r²SCAN predicts that orthorhombic NH4BePO4 (Pna21) has a nearest-neighbour bond length d(N–H) of 1.02 Å, a nearest-neighbour bond length d(P–O) of 1.52 Å and a nearest-neighbour bond length d(Be–O) of 1.61 Å.